TbS (Fm-3m) / r2SCAN / electrical resistivity due to phonon scattering at 300 K in the direction of highest conductivity (r²SCAN plus any spin-orbit coupling correction): 21.86 μΩ cm